DFT (PBEsol) run on monoclinic Mg₇ZnO₈ in P2/m, #10 finished: cell volume (16 atoms) = 150.1 Å³
PBE+D3(BJ) run on monoclinic In₃GaSe₄ in Pm, #6 finished: cell volume (8 atoms) = 224.0 Å³
DFT (r2SCAN) run on tetragonal Sr₂ScCrAsO₃ in P4/nmm, #129 finished: cell volume = 266.6 Å³, number of formula units Z = 2, volume per atom = 16.66 Å³
r2SCAN+rVV10 run on tetragonal Ba₂MgPd₃Sb₄ in P4̄m2, #115 finished: cell volume = 250.4 Å³, number of atoms in the cell = 10, volume per atom = 25.04 Å³
r2SCAN+U run on K2FeCl2F2 in C2/m finished: cell volume = 292.9 Å³, number of atoms in the cell = 14
rVV10 run on trigonal VZr₂S₃Se₃ in P3m1, #156 finished: cell volume (Z = 1) = 206.2 Å³, volume per atom = 22.91 Å³
HSE12s run on trigonal Pt₂CdB in P3̄m1, #164 finished: cell volume = 58.36 Å³, number of formula units Z = 1
PET-MAD-S 1.6 (machine-learned potential) run on orthorhombic Cu₄Al₄Se₇S in Imm2, #44 finished: cell volume (32 atoms) = 676.3 Å³, volume per atom = 21.13 Å³
DFT (PBE) run on Ge2BiSbSe5 in Cm finished: cell volume (18 atoms) = 509.9 Å³
DFT (LDA) run on Cu2Ag3Al in P2/m finished: cell volume (6 atoms) = 85.63 Å³
DFT (PBE) run on cubic RuSi₂ in Fm3̄m, #225 finished: cell volume = 184.0 Å³, number of formula units Z = 4
DFT (r2SCAN) run on monoclinic W₂Ni₅Pt₅ in C2/m, #12 finished: cell volume (24 atoms) = 321.6 Å³
DFT (r2SCAN) run on rhombohedral Sr₃Lu₄O₉ in R32, #155 finished: cell volume (hexagonal axes) = 734.9 Å³, number of formula units Z = 3
DFT (LDA) run on LaRh2Be3 in P6/mmm finished: cell volume (Z = 1) = 83.46 Å³
r2SCAN+rVV10 run on orthorhombic TlPbBr₃ in Cmcm, #63 finished: cell volume (20 atoms) = 678.4 Å³, volume per atom = 33.92 Å³
PET-OMat-S (machine-learned potential) run on monoclinic VMoSi₂Ge₂ in Cm, #8 finished: cell volume = 169.8 Å³, number of atoms in the cell = 12
r2SCAN+rVV10 run on cubic Y₄GaSe₈ in F4̄3m, #216 finished: cell volume = 1472 Å³, number of atoms in the cell = 52, volume per atom = 28.31 Å³
DFT (LDA) run on Ti3Pt3Si2Ge in P-6 finished: cell volume (Z = 1) = 131.5 Å³
CHGNet 0.3.0 (machine-learned potential) run on SrScCu10 in P6/mmm finished: cell volume = 180.3 Å³, number of formula units Z = 1, volume per atom = 15.02 Å³
optB88-vdW run on trigonal In₆P₅Sb in P3m1, #156 finished: cell volume (Z = 1) = 340.0 Å³
r2SCAN+rVV10 run on monoclinic Pt₂Cu in C2/m, #12 finished: cell volume (Z = 4) = 168.4 Å³
DFT (LDA) run on cubic AsTe in Fm3̄m, #225 finished: cell volume = 198.7 Å³, number of formula units Z = 4
DFT (PBEsol) run on Fe3Au5CoNi in Pm finished: cell volume = 141.7 Å³, number of formula units Z = 1
DFT (PBE) run on beta1-Mg₃In finished: cell volume (hexagonal axes) = 1094 Å³, number of formula units Z = 12, volume per atom = 22.80 Å³
DFT (r2SCAN) run on Bi2Ir in Fm-3m finished: cell volume (Z = 4) = 300.7 Å³
DFT (r2SCAN) run on orthorhombic V₆Mo₃MnCr₂ in Cmmm, #65 finished: cell volume (Z = 2) = 316.1 Å³
DFT (PBEsol) run on trigonal PbSiC₂ in P3m1, #156 finished: cell volume = 112.0 Å³, number of formula units Z = 2, volume per atom = 14.00 Å³
DFT (r2SCAN) run on triclinic Hf₁₅ZrO₃₂ in P1, #1 finished: cell volume = 554.4 Å³, number of atoms in the cell = 48, volume per atom = 11.55 Å³
rev-vdW-DF2 run on trigonal SrRu₂O₆ in P3̄1m, #162 finished: cell volume (9 atoms) = 122.7 Å³
DFT (PBEsol) run on orthorhombic InAlAsSb in Pmm2, #25 finished: cell volume = 114.0 Å³, number of atoms in the cell = 4
r2SCAN+rVV10 run on tetragonal Ba₂NiF₆ in I4/mmm, #139 finished: cell volume (Z = 2) = 262.1 Å³
hybrid DFT (HSE06) run on rhombohedral Fe₆NO in R3̄, #148 (remark: doubtful) finished: cell volume (hexagonal axes, Z = 3) = 275.5 Å³